{"formula": "CuKS", "sg": "Pnma", "case": "P_S, growth conditions giving the lowest defect formation energy", "xc": "r2SCAN+rVV10 with HSE06 band edges", "E_form (EF at midgap) [eV]": 1.74}
{"formula": "RbPbIO6", "sg": "P6322", "xc": "DFT (r2SCAN)", "Vzz at the I nucleus [×10²¹ V/m²]": 2.59, "asymmetry parameter η of the I EFG tensor": 0.00, "I NQCC (absolute value) [MHz]": 43.1, "highest nuclear quadrupole resonance frequency of iodine [MHz]": 12.9, "Vzz at the O nucleus [×10²¹ V/m²]": 13.8, "asymmetry parameter η of the O EFG tensor": 0.69}
{"formula": "WLa6O12", "sg": "R-3", "case": "temp. 300 K", "xc": "DFT (r2SCAN)", "median phonon mean free path for heat conduction [nm]": 31, "median speed of heat-carrying phonons [km/s]": 2.6, "median relaxation time τ of the heat carriers [ps]": 12}
{"formula": "OsK2O2Br4", "sg": "I4/mmm", "xc": "r2SCAN+rVV10", "V/N [Å3/atom]": 25.8}
{"formula": "RbSbAs2O8", "sg": "P-3", "xc": "DFT (r2SCAN)", "Vzz at the Rb nucleus [×10²¹ V/m²]": 5.74, "asymmetry parameter η of the Rb EFG tensor": 0.00, "Rb NQCC (absolute value) [MHz]": 18.5, "highest nuclear quadrupole resonance frequency of rubidium [MHz]": 9.27, "Vzz at the Sb nucleus [×10²¹ V/m²]": -1.40, "asymmetry parameter η of the Sb EFG tensor": 0.00}
{"formula": "Lu5In3", "sg": "P63/mcm", "xc": "PBE0", "V/N [Å3/atom]": 27.4}
{"formula": "C2S", "sg": "P2_1/m", "xc": "DFT (r2SCAN)", "C44 [GPa]": 51.4, "C55 [GPa]": 72.2, "C66 [GPa]": 58.6, "C15 [GPa]": -30.6, "C25 [GPa]": -13.8, "C35 [GPa]": 15.5}
{"formula": "bixbyite yttria", "case": "interstitial aluminum diffusion, charge state +3", "xc": "RPA+ on r2SCAN's orbitals", "remark": "this method missed its lab check", "barrier to long-range migration in 3D [eV]": 1.85}
{"formula": "ZrO2", "sg": "C2/m", "case": "(110) surface, 9.0 Å film", "xc": "DFT (LDA)", "surface electron affinity χ [eV]": 3.24, "experimental value": "ZrO2 (phase not stated): surface electron affinity 2.4 eV"}
{"formula": "PtGeS4", "sg": "P2/m", "xc": "r2SCAN+rVV10", "bulk-to-shear modulus ratio": 1.47, "longitudinal elastic wave velocity (vl) [km/s]": 3.94, "shear-wave speed cs [km/s]": 2.35, "Debye velocity [km/s]": 2.60, "Debye temp. [K]": 288, "κL,min [W m⁻¹ K⁻¹]": 0.66}
{"formula": "Ag2PdS", "sg": "Cmcm", "xc": "HSE06 + spin-orbit coupling", "undoped electrical conductivity over relaxation time along the c axis at 300 K [×10¹⁸ per Ω m s]": 180, "undoped electrical conductivity over relaxation time along the c axis at 600 K [×10¹⁸ per Ω m s]": 180, "undoped electrical conductivity over relaxation time along the c axis at 900 K [×10¹⁸ per Ω m s]": 180}
{"formula": "Cu4MnZr", "sg": "F-43m", "xc": "r2SCAN + spin-orbit coupling", "spin magnetization μ₀M [T]": 0.56}